We ran DFT-r2SCAN on the Ta-Ni-Ga compound TaNi6Ga [P-6m2] and found that its E_form is -0.26 eV atom⁻¹.
We ran DFT-r2SCAN on the Sr-Zn-Sn compound Sr4ZnSn8 [Pmm2] and found that its E_form is -0.45 eV atom⁻¹.
When the scandium nitride Sc2N [R-3m] is calculated with r2SCAN+rVV10 (remark: doubtful: it includes the strain energy of another functional's geometry), the E_form is -1.48 eV atom⁻¹.
We ran r2SCAN+U+rVV10 on the plutonium titanium chloride PuTiCl6 [C2/m] and found that its E_form is -2.09 eV atom⁻¹.
When In4PAsSb2 [R3m] is calculated with DFT-PBEsol, the E_form is -0.10 eV atom⁻¹.
We ran optB88-vdW on Sn2PtS5Se [P3m1] and found that its E_form is -0.49 eV atom⁻¹.
When the W-Ni-Pt compound W2NiPt8 [C2/m] is calculated with DFT-r2SCAN, the E_form is -0.20 eV atom⁻¹.
We ran DFT-r2SCAN on the thallium selenide TlSe [I4/mmm] and found that its E_form is -0.34 eV atom⁻¹. As measured, TlSe (I4/mcm) has a formation enthalpy of -14.65 kcal/mol (298 K).
When the rubidium selenide Rb2Se5 [C2/m] is calculated with AM05 (remark: doubtful: it includes the strain energy of another functional's geometry), the E_form is -0.59 eV atom⁻¹.
We ran DFT-r2SCAN on Mg3Pd2Sn2 [C2/m] and found that its E_form is -0.46 eV atom⁻¹.
We ran PET-OMat-S (machine-learned potential) on the Pd-Ag compound PdAg3 [Pm-3m] and found that its E_form is -0.07 eV atom⁻¹.
We ran PET-OMAD-S (machine-learned potential) on AgTl3As2Se2 [P-4m2] and found that its E_form is 0.00 eV atom⁻¹.
When the Pt-Cd-In-Ga compound Pt4Cd2InGa [P4/mmm] is calculated with DFT-PBEsol, the E_form is -0.43 eV atom⁻¹.
When Ca2Ir3CuSi4 [P-4m2] is calculated with DFT-r2SCAN, the E_form is -0.79 eV atom⁻¹.
We ran MACE-MPA-0 (machine-learned potential) on ZnGePSb [Cc] and found that its E_form is -0.09 eV atom⁻¹.
We ran MS-PBEl on the V-Zn-Al-Ga compound VZnAlGa [Pmm2] (2/2 SL) (remark: doubtful: it includes the strain energy of another functional's geometry) and found that its E_form is -0.19 eV atom⁻¹.
We ran PET-OMat-S (machine-learned potential) on the barium zinc silicide BaZn2Si2 [P-3m1] and found that its E_form is -0.06 eV atom⁻¹.
We ran MACE-MPA-0 (machine-learned potential) on the La-Ni-Bi compound LaNiBi2 [P4/nmm] and found that its E_form is -0.57 eV atom⁻¹.
When C17H15BrO4 [Pc] is calculated with r2SCAN+rVV10, the E_form is -0.21 eV atom⁻¹.
When FeGeSbO6 [P-31c] is calculated with r2SCAN+U, the E_form is -1.70 eV atom⁻¹.
We ran DFT-PBEsol on Cd3S2Te [Imm2] and found that its E_form is -0.53 eV atom⁻¹.
When CuGaSiSe4 [I-4] is calculated with DFT-r2SCAN, the E_form is -0.55 eV atom⁻¹.
When the Ru-Pt compound RuPt7 [Fm-3m] is calculated with DFT-r2SCAN, the E_form is 0.03 eV atom⁻¹.
We ran DFT-r2SCAN on the manganese palladium phosphide Mn3PdP2 [Pmc21] and found that its E_form is -0.58 eV atom⁻¹.
When LaMg5 [Cmmm] is calculated with DFT-r2SCAN, the E_form is -0.04 eV atom⁻¹.
We ran DFT-r2SCAN on the Sr-Hf-Pt-Ga compound Sr2HfPt4Ga3 [P-4m2] and found that its E_form is -0.95 eV atom⁻¹.
We ran DFT-r2SCAN on Mg3CoMn6O16 [P3m1] (remark: not the ground state) and found that its E_form is -2.21 eV atom⁻¹.
When the sodium manganese plutonium selenide Na4MnPu3Se8 [R-3m] is calculated with r2SCAN+rVV10, the E_form is -1.57 eV atom⁻¹.
When CsCl-type RuSi [Pm-3m] is calculated with RPA@r2SCAN, the E_form is -0.58 eV atom⁻¹. In the lab, RuSi (phase not stated) shows a formation enthalpy of -84.5 kJ/mol (298 K).
When ordered Cd0.2Zn0.8O [Cmc21] is calculated with DFT-r2SCAN, the E_form is -1.54 eV atom⁻¹.
When BaSbO2At [Cmcm] is calculated with r2SCAN+rVV10, the E_form is -2.02 eV atom⁻¹.
When C15 ZrV2 [Fd-3m] is calculated with r2SCAN+D4, the E_form is 0.07 eV atom⁻¹.